DFT results

With PBEsol, quasi-harmonic to first order, at constant pressure, we obtain for magnesium dimolybdate (MgMo2O7) in R-3 a PBEsol specific heat at constant pressure at 300 K of 185 J/(mol K).
With PBEsol, quasi-harmonic to first order, at constant pressure, we obtain for NdRu2Si2 in I4/mmm a PBEsol specific heat at constant pressure at 300 K of 113.0 J/(mol K).